DFT results

Cd5MgS5Te (space group P3m1, #156) | MACE-MPA-0 (machine-learned potential) | cell volume V (Z = 1): 327.8 Å³